Computed values

At the r2SCAN+rVV10 level, GeNbTe6 (C2/m, #12) shows an unscreened plasma frequency of 2.22 eV, a Fermi velocity vF (rms) of 3.58 ×10⁵ m/s, a ρ·λ of 39.4 ×10⁻¹⁶ Ω m², an ωp,min of 1.04 eV, an ωp,max of 2.69 eV and a ρ × λ (best axis) of 28.1 ×10⁻¹⁶ Ω m².